- Zn4Se5 (C2): r2SCAN+rVV10 net magnetization 0.00 μB/atom
- Na2Rh (Fm-3m), at p = 2 GPa: PBEsol (remark: doubtful; without LO-TO splitting) highest Γ-point phonon frequency 188 cm-1
- In2Ge2O7 (C2/m), at p = 9 GPa: r2SCAN Voigt–Reuss–Hill shear modulus 53.73 GPa, VRH Young's modulus 145.5 GPa, Poisson's ratio (Hill) 0.354, longitudinal sound speed in the polycrystalline material 6.305 km/s, S-wave velocity of the polycrystalline material 2.998 km/s
- B2 CoFe (Pm-3m): HSE06 near-Fermi-level density of states (DOS, window half-width ≈ 0.2 eV) 0.140 states/eV per atom, degree of spin polarisation around E_F 76.72 %, highest spin magnetic moment among all atomic sites 3.342 μB [experimental value: ordered moment = 2.9 μB (for Fe, ordered alloy, neutron diffraction and magnetometer)]
- Gd3UO4Cl4 (Pmm2): HSE06 largest absolute integrated magnetization in any Gd atomic sphere 6.87 μB, largest absolute integrated magnetization in any U atomic sphere 2.38 μB
- orthorhombic Y2W3O12 (Pbcn): r2SCAN nearest-neighbour W–O distance 1.77 angstrom, nearest-neighbour Y–O distance 2.23 angstrom
- Dy5Si3O12N (P63/m): a learned potential, on slabs that it relaxed and DFT didn't area-weighted surface energy of the Wulff shape (MLIP-relaxed slabs, no DFT relaxation) 1.29 J/m^2, surface area share of the dominant form in the equilibrium morphology (slabs relaxed by ML potential, not DFT) 71 %, equilibrium crystal shape (ECS) flatness (slabs relaxed by ML potential, not DFT) 1.54, Wulff shape elongation (MLIP-relaxed slabs, no DFT relaxation) 1, Wulff shape sphericity (MLIP-relaxed slabs, no DFT relaxation) 0.91
- Zr3TiGe4O12 (Pm): HSE06 atomic volume 13.8 Å3/atom
- Ni14CuAs (Amm2): r2SCAN D(E_F) 1.10 per eV per atom
- MgZrMo (P4/nmm): r2SCAN ε_2^inter(3 eV) 19, ε_2^inter(5 eV) 7.9
- Ca2AcPaSb4 (P2/m): r2SCAN+rVV10 electron effective mass for density of states calculations 0.86 m0, effective DOS N_c (T = 300 K) 2e+19 cm^-3, energy difference between the first and second conduction bands 0.01 eV, effective mass of holes 0.46 m0, hole density-of-states effective mass 0.71 m0, effective density of states at the valence band edge at room temperature 1.5e+19 cm^-3
- cubic SrO(100) on a tetragonal MnF2(100) substrate: r2SCAN+rVV10 with HSE06 band edges ΔE_v (SrO relative to MnF2) 1.18 eV, ΔE_c (SrO relative to MnF2) 1.14 eV
- BaAg2GeTeS3 (P1): r2SCAN+rVV10 elastic constant C45 1.4 GPa, elastic constant C46 -0.3 GPa, elastic constant C56 -5.5 GPa
- Ta5Zn (P4/mmm): r2SCAN Drude plasma frequency 5.16 eV, rms Fermi velocity ⟨v_F²⟩^(1/2) 4.49 ×10⁵ m/s, ρ·λ 8.82 ×10⁻¹⁶ Ω m², minimum plasma energy ħω_p 3.12 eV, maximum plasma frequency 5.92 eV, ρ × λ (best axis) 6.69 ×10⁻¹⁶ Ω m²
- La5Se5S (C2/m): r2SCAN+rVV10 elastic constant C44 16.4 GPa, elastic constant C55 46.7 GPa, elastic constant C66 17.4 GPa, elastic constant C15 -20.2 GPa, elastic constant C25 1.6 GPa, elastic constant C35 20.5 GPa
- HfMoSn2S8 (C2/m), (001)-plane biaxial strain: -0.8%: r2SCAN distance from hafnium to the furthest atom in its first coordination sphere 2.546 angstrom, out-of-plane strain normal to (001) 0.329 %